{"compound": "Ni2In-type BaH2", "method": "r²SCAN", "unit cell volume (Z = 2) [Å³]": 102.3, "volume per atom [Å³]": 17.05}
{"compound": "Ir3Pd3Ge2Si", "space_group": "P-6", "method": "r²SCAN", "unit cell volume [Å³]": 133.3, "number of atoms in the cell": 9}
{"compound": "Rb8Na4Bi3As", "space_group": "Imm2", "method": "r²SCAN", "unit cell volume (Z = 2) [Å³]": 1334}
{"compound": "HgIBr", "space_group": "P4_2mc", "method": "r²SCAN+D3", "unit cell volume (6 atoms) [Å³]": 220.9}
{"compound": "CuVF6", "space_group": "P-1", "method": "r²SCAN+U", "unit cell volume [Å³]": 197.1, "number of atoms in the cell": 16}
{"compound": "Ga3AlP4", "space_group": "P3m1", "method": "PET-OMat-S (machine-learned potential)", "unit cell volume [Å³]": 167.2, "number of atoms in the cell": 8, "volume per atom [Å³]": 20.90}
{"compound": "CrS", "space_group": "P6_3/mmc", "method": "PBEsol", "remark": "not the ground state", "unit cell volume [Å³]": 53.43, "number of atoms in the cell": 4}
{"compound": "TaAu", "space_group": "P4/nmm", "method": "r²SCAN", "unit cell volume [Å³]": 70.40, "number of atoms in the cell": 4}